First-principles data

InGaAlSb$_{3}$ (Imm2) | PBEsol | volume: 31 Å³ per atom